Calculated properties

Formula & Symmetry & System & Method & Surface energy γ [J/m2] \\
\hline
Ti3In3Al2 & P-62m & (10-10) surface, 12.8 Å film & PET-OMat-S (machine-learned potential) & 1.18 \\